Simulation summary

crystal; symmetry; method; mean on site force constant (Ag) [N/m]; mean on site force constant (Ba) [N/m]; mean on site force constant (Sb) [N/m]; mean on site force constant (O) [N/m]
Ba3AgSbO6; No. 167; r2SCAN; 58; 105; 525; 140